Li2MgTiSe4 (P2/m) by r2SCAN+rVV10 (remark: doubtful: it includes the strain energy of another functional's geometry) => energy of formation -1.4 eV/atom
Co2TeSe3 (C2/m) by r2SCAN+rVV10 => resistivity times mean free path along worst axis 41.6 ×10⁻¹⁶ Ω m²
LaPtAuSi2 (P4/nmm) by r2SCAN meta-GGA => states at the Fermi level 0.29 per eV per atom
MgMnGa (P2_1/m) by r2SCAN + SOC => magnetic anisotropy constant 0.25 MJ/m³, magnetic anisotropy energy 0.082 meV per magnetic atom
ordered Mg0.5Zn0.5Al2 (Pmmm) by r2SCAN meta-GGA => field gradient Vzz (Mg) -0.31 ×10²¹ V/m², field gradient's asymmetry (Mg) 0.96, quadrupole coupling size (Mg) 1.51 MHz, highest NQR line (Mg) 0.403 MHz, field gradient Vzz (Zn) 1.81 ×10²¹ V/m², field gradient's asymmetry (Zn) 0.83
SnBi2ZrO6 (R3), +4.5% shear strain between [0001] and [1-100] by HSE06 hybrid DFT => theoretical smallest direct gap 3.022 eV, energy relative to the unstrained cell -0.438 meV/atom, shear stress 0.200 GPa
β-SrCN2 by r2SCAN+D3 => energy of formation -1.0 eV/atom; vs lab value: SrCN2 (phase not stated): formation enthalpy = -72.5 kcal/mol, or -0.786 eV/atom (298 K)
GdFeB4 (Pbam) by r2SCAN meta-GGA => magnetisation 1.09 T, spin polarisation at Fermi level -21 %
Ac3ThBi4 (R-3m) by linear response in r2SCAN => electron-phonon coupling λ in r2SCAN 0.21
Ba6Au3In (P2_1/m) by r2SCAN meta-GGA => resistivity times mean free path along worst axis 74.2 ×10⁻¹⁶ Ω m²
Hf2Ni12Si7 (P-3) by r2SCAN meta-GGA => nearest neighbours (Ni–Si) 2.25 Å, nearest neighbours (Hf–Si) 2.79 Å
CrNi2Ir (P4/mmm) by r2SCAN meta-GGA => sizes of spin moments (with spin-orbit coupling, Cr) 2.44 μB, sizes of spin moments (with spin-orbit coupling, Ni) 0.34 μB, sizes of spin moments (with spin-orbit coupling, Ir) 0.33 μB, net spin moment (with spin-orbit coupling) 1.57 μB per formula unit
Na2GeSe3 (P2_1/c) by r2SCAN+rVV10 => bulk modulus 20 GPa
C18H17N3 (P-1) by r2SCAN+rVV10 shifted to the HSE06 gap => theoretical onset above band gap 0.02 eV, onset of direct absorption at 10 per μm 2.33 eV, direct absorption at 589 nm 0.00 per μm, efficiency of an ideal solar cell 0.5 μm thick by direct absorption 15.3 %
AcN (R3m) by r2SCAN with the gap of HSE06, with independent particles => film's extinction coefficient k at 193 nm 1.30, film's refractive index n at 193 nm 2.56
Sc3AlO (Pm-3m), spin-orbit: if heavy by r2SCAN with the coupling to phonons => Sommerfeld coefficient γ in r2SCAN, with any correction for spin-orbit coupling 10.64 mJ/(mol K²)